YZn$_{10}$Al$_{2}$ in Fmmm, #69 by r2SCAN meta-GGA => plasma frequency 5.09 eV, RMS Fermi velocity 8.53 ×10⁵ m/s, λ × ρ$_{0}$ 17.3 ×10⁻¹⁶ Ω m², minimum plasma energy ħω_p 4.65 eV, ħω_p (max) 5.85 eV, ρλ product along the best axis 14.0 ×10⁻¹⁶ Ω m²
LaAu$_{2}$Sb in Pmmn, #59 by r2SCAN meta-GGA => plasma frequency 3.51 eV, RMS Fermi velocity 5.53 ×10⁵ m/s, λ × ρ$_{0}$ 24.0 ×10⁻¹⁶ Ω m², minimum plasma energy ħω_p 2.82 eV, ħω_p (max) 3.99 eV, ρλ product along the best axis 20.5 ×10⁻¹⁶ Ω m²